DFT results

With r²SCAN, we obtain for orthorhombic Sr2AuF6 (Cmce) a rms displacement along one axis at 0 K (Sr) of 0.040 Å, a rms displacement along one axis at 0 K (Au) of 0.034 Å and a rms displacement along one axis at 0 K (F) of 0.067 Å.
With r2SCAN+rVV10, we obtain for tetragonal LiAgGa2Te4 (I-4) a rms displacement along one axis at 0 K (Li) of 0.095 Å, a rms displacement along one axis at 0 K (Ag) of 0.053 Å, a rms displacement along one axis at 0 K (Ga) of 0.047 Å and a rms displacement along one axis at 0 K (Te) of 0.043 Å.
Calculations on monoclinic CuCrP2S6 (P2_1/c) with r2SCAN+rVV10 yield a rms displacement along one axis at 0 K (Cu) of 0.057 Å, a rms displacement along one axis at 0 K (Cr) of 0.044 Å, a rms displacement along one axis at 0 K (P) of 0.046 Å and a rms displacement along one axis at 0 K (S) of 0.053 Å.
With r²SCAN, we obtain for orthorhombic Mg6Ge2Si (Immm) a rms displacement along one axis at 0 K (Mg) of 0.060 Å, a rms displacement along one axis at 0 K (Ge) of 0.042 Å and a rms displacement along one axis at 0 K (Si) of 0.052 Å.